Simulation summary

According to SevenNet-0 (machine-learned potential), AuBaLaTe3 (space group No. 63) has a cell volume V of 840.8 Å³ and a number of formula units Z of 4. According to r2SCAN meta-GGA, FGeO3PbTl (space group No. 187) has a cell volume (Z = 1) of 138.6 Å³ and a volume per atom of 19.80 Å³. At the r2SCAN meta-GGA level, Bi5Ir5Ta4 (space group No. 82) shows a cell volume of 625.5 Å³ and a number of formula units Z of 2. According to LAK, Se2SnTe2Zn3 (space group No. 38) has a unit cell volume of 469.9 Å³, a number of formula units Z of 2 and a volume per atom of 29.37 Å³. According to DFT (PBE), BiCuS2 (space group No. 122) has a unit-cell volume of 398.7 Å³, a number of atoms in the cell of 16 and a volume per atom of 24.92 Å³. According to r2SCAN+rVV10, PaOI3 (space group C2/m) has a cell volume of 685.8 Å³ and a number of atoms in the cell of 20. At the r2SCAN meta-GGA level, La4CoGa12 (space group Im-3m) shows a unit cell volume of 693.9 Å³ and a number of formula units Z of 2. According to MACE-MPA-0 (machine-learned potential), AgAuCo2 (space group No. 187) has a volume of the unit cell (8 atoms) of 118.7 Å³. According to PET-OMat-S (machine-learned potential), Al2N3Sc (space group No. 8) has a cell volume V of 280.3 Å³ and a number of formula units Z of 4. According to SevenNet-0+D3(BJ) (machine-learned potential), cubic antiperovskite Ca3GeO (space group No. 221) has a unit-cell volume (Z = 1) of 102.5 Å³ and a volume per atom of 20.50 Å³. According to r2SCAN meta-GGA, PbTe2 (space group No. 140) has a volume of the conventional unit cell (12 atoms) of 405.6 Å³. At the PET-OMAD-S+D3(BJ) (machine-learned potential) level, Ga2In2Se3Te (space group No. 156) shows a volume of the unit cell of 211.3 Å³ and a number of formula units Z of 1.